Task: estimate the r2SCAN meta-GGA result for BaPdZn₂Ga in Imm2.
Answer: distance to the convex hull 70 meV atom⁻¹, E_coh 2.83 eV atom⁻¹, density of states at the Fermi energy 0.42 per eV per atom, Sommerfeld constant without mass enhancement 4.95 mJ/(mol K²) and ρ 6.79 g/cc

Task: estimate the r2SCAN meta-GGA result for Y2RhSi3 in P63/mmc.
Answer: distance to the convex hull 0.0 meV atom⁻¹, E_coh 5.62 eV atom⁻¹, density of states at the Fermi energy 0.27 per eV per atom, Sommerfeld constant without mass enhancement 3.78 mJ/(mol K²) and ρ 5.31 g/cc

Q: What does r2SCAN meta-GGA give for La₅Au₂Sn in I4/mcm?
A: The distance to the convex hull is 14 meV atom⁻¹, the E_coh is 4.45 eV atom⁻¹, the density of states at the Fermi energy is 0.85 per eV per atom, the Sommerfeld constant without mass enhancement is 16.08 mJ/(mol K²), the ρ is 8.06 g/cc and the spin-orbit-corrected formation energy per atom is -0.756 eV atom⁻¹.

Q: What does PBEsol+DMFT give for Pd₅AgSe in P4/mmm?
A: The Sommerfeld coefficient is 7.917 mJ/(mol K²).

Task: estimate the r2SCAN meta-GGA result for Sc4CSe in C2/c.
Answer: distance to the convex hull 64 meV atom⁻¹, E_coh 5.24 eV atom⁻¹, density of states at the Fermi energy 0.75 per eV per atom, Sommerfeld constant without mass enhancement 10.56 mJ/(mol K²) and ρ 3.72 g/cc

Task: estimate the PBEsol+DMFT result for antiperovskite tetracobalt nitride (Co4N) (under biaxial strain of -3% in the (111) plane).
Answer: Sommerfeld coefficient 114.40 mJ/(mol K²)

Q: What does PBEsol+DMFT give for NbCo₃ in R3̄m?
A: The Sommerfeld coefficient is 11.212 mJ/(mol K²).

Q: What does r2SCAN meta-GGA give for YCuW₂O₈ in P2/c?
A: The Cv(50 K) is 48 J/(mol K), the Cv(100 K) is 106 J/(mol K), the Cv(200 K) is 184 J/(mol K), the Cv(298 K) is 227 J/(mol K), the Cv(600 K) is 275 J/(mol K) and the Cv(1000 K) is 290 J/(mol K).